compound  space group  theory  result
Ho2MgNi2  P4/mbm, #127  DFT-r2SCAN  unit-cell volume 195.7 Å³; number of atoms in the cell 10
Nb3WSe8  P63/mmc, #194  r²SCAN+rVV10  unit-cell volume (Z = 2) 519.6 Å³